Simulation summary

Calculations on LaMg2PtSi in I4mm with DFT-r2SCAN yield a distance to the convex hull of 21 meV per atom, an E_coh of 4.34 eV atom⁻¹, a Fermi-level density of states of 0.36 per eV per atom, an unrenormalized Sommerfeld coefficient γ_0 of 4.25 mJ/(mol K²), a density ρ of 6.33 g/cm³ and a DFT+SOC formation energy of -0.787 eV atom⁻¹.

Calculations on CrGa4Ru5 in P4/mmm with DFT-r2SCAN yield a distance to the convex hull of 23 meV per atom, an E_coh of 4.90 eV atom⁻¹, a Fermi-level density of states of 0.67 per eV per atom, an unrenormalized Sommerfeld coefficient γ_0 of 15.9 mJ/(mol K²) and a density ρ of 10.37 g/cm³.

With r2SCAN+U, we obtain for B7Co3IO13 in R3c a S_vib(50 K) of 17 J/(mol K), a S_vib(100 K) of 65 J/(mol K), a S_vib(200 K) of 178 J/(mol K), a S_vib(298 K) of 288 J/(mol K), a S_vib(600 K) of 576 J/(mol K) and a S_vib(1000 K) of 845 J/(mol K).

Calculations on Gd4Cu2O in I4/mmm with DFT-r2SCAN yield a distance to the convex hull of 87 meV per atom, an E_coh of 4.72 eV atom⁻¹, a Fermi-level density of states of 0.85 per eV per atom, an unrenormalized Sommerfeld coefficient γ_0 of 14.14 mJ/(mol K²) and a density ρ of 8.26 g/cm³.

Calculations on CCr4Cu2N in Pmm2 (uniaxial strain ε = -1.5% along [001]) with PBEsol+DMFT (remark: doubtful: differences from other cells or methods may come from unequal k-meshes, smearings or other settings) yield a Sommerfeld coefficient γ of 22.720 mJ/(mol K²).

With PBEsol+DMFT, we obtain for Au2CNRh2Sr4 in I4/mmm a Sommerfeld coefficient γ of 7.55 mJ/(mol K²).

Calculations on Pd8As2S in C2/m with DFT-r2SCAN yield a distance to the convex hull of 72 meV per atom, an E_coh of 4.06 eV atom⁻¹, a Fermi-level density of states of 0.50 per eV per atom, an unrenormalized Sommerfeld coefficient γ_0 of 12.9 mJ/(mol K²) and a density ρ of 10.18 g/cm³.

With PBEsol+DMFT, we obtain for the (100) surface of NbNiGe in Pnma (12.5 Å film) a Sommerfeld coefficient γ of 8.580 mJ/(mol K²).

With DFT-r2SCAN, we obtain for Sc2Ru3Ga5 in C2/c a distance to the convex hull of 72 meV per atom, an E_coh of 4.63 eV atom⁻¹, a Fermi-level density of states of 0.45 per eV per atom, an unrenormalized Sommerfeld coefficient γ_0 of 10.7 mJ/(mol K²) and a density ρ of 7.71 g/cm³.

Calculations on Cu10Sn3 co-doped with Zn (8 of 20 Cu sites) and Ga (1 of 6 Sn sites) with DFT-r2SCAN (remark: it fails the test of stability) yield a relative formation volume of -1.67 %, an enthalpy of formation of 0.0095 eV/atom and an energy with respect to the most stable combination of other phases of 0.1054 eV/atom.

With DFT-r2SCAN, we obtain for YNi2As2 in I4/mmm a distance to the convex hull of 69 meV per atom, an E_coh of 4.66 eV atom⁻¹, a Fermi-level density of states of 0.33 per eV per atom, an unrenormalized Sommerfeld coefficient γ_0 of 3.90 mJ/(mol K²) and a density ρ of 7.45 g/cm³.

With PBEsol+DMFT, we obtain for BaCoP2Rh4 in Immm a Sommerfeld coefficient γ of 14.624 mJ/(mol K²).

Calculations on trigonal BaSi2 in P-3m1 with DFT-PBEsol yield a S(298.15 K) of 95.91 J/(mol K).

Calculations on GeIn3Na2 in Cm with DFT-r2SCAN yield a distance to the convex hull of 25 meV per atom, an E_coh of 2.41 eV atom⁻¹, a Fermi-level density of states of 0.26 per eV per atom, an unrenormalized Sommerfeld coefficient γ_0 of 3.60 mJ/(mol K²) and a density ρ of 4.95 g/cm³.

With DFT-r2SCAN, we obtain for Rh2PdPt in P4mm a distance to the convex hull of 25 meV per atom, an E_coh of 5.17 eV atom⁻¹, a Fermi-level density of states of 1.50 per eV per atom, an unrenormalized Sommerfeld coefficient γ_0 of 14.20 mJ/(mol K²), a density ρ of 14.61 g/cm³ and a DFT+SOC formation energy of -0.001 eV atom⁻¹.

With PBEsol+DMFT, we obtain for Cu2Ni in I4/mmm (uniaxial strain ε = -2.4% along [110]) a Sommerfeld coefficient γ of 6.504 mJ/(mol K²).

With DFT-PBEsol, we obtain for PdGa2 in Fm-3m a lowest q = 0 optical phonon frequency ν_opt (minus sign if imaginary) of 160.0 cm⁻¹, an average linear CTE at 300 K of 12.02 ×10⁻⁶ K⁻¹, a mean Gruneisen parameter ⟨γ⟩ (300 K) of 1.671, a C_p at 300 K of 74.01 J/(mol K) and a S(298.15 K) of 118.05 J/(mol K).

Calculations on GeNa2O6Te in P-31c with DFT-r2SCAN yield a S_vib(50 K) of 9 J/(mol K), a S_vib(100 K) of 38 J/(mol K), a S_vib(200 K) of 111 J/(mol K), a S_vib(298 K) of 176 J/(mol K), a S_vib(600 K) of 323 J/(mol K) and a S_vib(1000 K) of 444 J/(mol K).

Calculations on ordered Y3GeTe1.5S0.5 in C2/m with r2SCAN+rVV10 yield a distance to the convex hull of 15 meV per atom, an E_coh of 5.35 eV atom⁻¹, a Fermi-level density of states of 0.32 per eV per atom, an unrenormalized Sommerfeld coefficient γ_0 of 4.56 mJ/(mol K²), a density ρ of 5.72 g/cm³ and a DFT+SOC formation energy of -1.620 eV atom⁻¹.

With r2SCAN+rVV10, we obtain for ordered Hf0.5Ti0.5S2 in P2/m a heat capacity at 50 K and constant volume of 15.0 J/(mol K), a heat capacity at 100 K and constant volume of 36.0 J/(mol K), a heat capacity at 200 K and constant volume of 59.4 J/(mol K), a heat capacity at 298 K and constant volume of 67.2 J/(mol K), a heat capacity at 600 K and constant volume of 72.9 J/(mol K) and a heat capacity at 1000 K and constant volume of 74.1 J/(mol K).

With DFT-r2SCAN, we obtain for Ag3AmS3 in R-3 a distance to the convex hull of 23 meV per atom, an E_coh of 3.60 eV atom⁻¹, a Fermi-level density of states of 0.45 per eV per atom, an unrenormalized Sommerfeld coefficient γ_0 of 7.42 mJ/(mol K²), a density ρ of 7.14 g/cm³ and a DFT+SOC formation energy of -0.792 eV atom⁻¹.

Calculations on Eu3Ga2As4 in C2/c with r2SCAN+rVV10 yield a distance to the convex hull of 31 meV per atom, an E_coh of 3.89 eV atom⁻¹, a Fermi-level density of states of 0.07 per eV per atom, an unrenormalized Sommerfeld coefficient γ_0 of 1.44 mJ/(mol K²) and a density ρ of 6.54 g/cm³. Measurements on it find a density of 6.327 g/cm³ (monoclinic, single crystal, 200 K, calculated from X-ray cell).

With DFT-r2SCAN, we obtain for CuAu12Zn3 in P4/mmm a distance to the convex hull of 22 meV per atom, an E_coh of 3.18 eV atom⁻¹, a Fermi-level density of states of 0.31 per eV per atom, an unrenormalized Sommerfeld coefficient γ_0 of 11.5 mJ/(mol K²), a density ρ of 16.48 g/cm³ and a DFT+SOC formation energy of -0.108 eV atom⁻¹.

Calculations on V2Mo2C3 in C2/m with a learned potential, harmonic, at constant volume, without any electrons' part, on a structure that the potential relaxed and DFT didn't yield a harmonic heat capacity at 298 K by a learned potential of 124.6 J/(mol K).

With DFT-r2SCAN, we obtain for BeHgSe2 in I-42d a S_vib(50 K) of 26.8 J/(mol K), a S_vib(100 K) of 59.2 J/(mol K), a S_vib(200 K) of 107.6 J/(mol K), a S_vib(298 K) of 141.6 J/(mol K), a S_vib(600 K) of 207.2 J/(mol K) and a S_vib(1000 K) of 257.2 J/(mol K).

With DFT-r2SCAN, we obtain for PuNi3-type Fe3Gd in R-3m a distance to the convex hull of 0.0 meV per atom, an E_coh of 4.51 eV atom⁻¹, a Fermi-level density of states of 0.69 per eV per atom, an unrenormalized Sommerfeld coefficient γ_0 of 6.52 mJ/(mol K²) and a density ρ of 8.45 g/cm³.

Calculations on In-doped CoBi3 (In on 2/24 Bi sites) with DFT-r2SCAN yield a relative formation volume of -11.0 %, an enthalpy of formation of 0.144 eV/atom and an energy with respect to the most stable combination of other phases of 0.15 eV/atom.

Calculations on ZnMn3F8 in C222 with r2SCAN+U yield a S_vib(50 K) of 29 J/(mol K), a S_vib(100 K) of 90 J/(mol K), a S_vib(200 K) of 216 J/(mol K), a S_vib(298 K) of 314 J/(mol K), a S_vib(600 K) of 509 J/(mol K) and a S_vib(1000 K) of 658 J/(mol K).

Calculations on Y2NiZn3 in Pmm2 with PBEsol+DMFT yield a Sommerfeld coefficient γ of 11.088 mJ/(mol K²).

With DFT-r2SCAN, we obtain for La6O12Te in R-3 a heat capacity at 50 K and constant volume of 74 J/(mol K), a heat capacity at 100 K and constant volume of 186 J/(mol K), a heat capacity at 200 K and constant volume of 327 J/(mol K), a heat capacity at 298 K and constant volume of 391 J/(mol K), a heat capacity at 600 K and constant volume of 450 J/(mol K) and a heat capacity at 1000 K and constant volume of 466 J/(mol K).

Calculations on Ta5V in Cmmm with PBEsol+DMFT yield a Sommerfeld coefficient γ of 23.064 mJ/(mol K²).

With DFT-r2SCAN, we obtain for Sr6(BP4O16)(PO4) in I-4c2 a S_vib(50 K) of 58 J/(mol K), a S_vib(100 K) of 192 J/(mol K), a S_vib(200 K) of 432 J/(mol K), a S_vib(298 K) of 627 J/(mol K), a S_vib(600 K) of 1059 J/(mol K) and a S_vib(1000 K) of 1430 J/(mol K).